First-principles data

Fe2Ni in Fd-3m | EAM (force field) | unit cell volume: 265.2 Å³ | number of atoms in the cell: 24
SrAl in P6<sub>3</sub>/mmc | DFT-PBEsol | unit cell volume: 286.1 Å³ | number of atoms in the cell: 8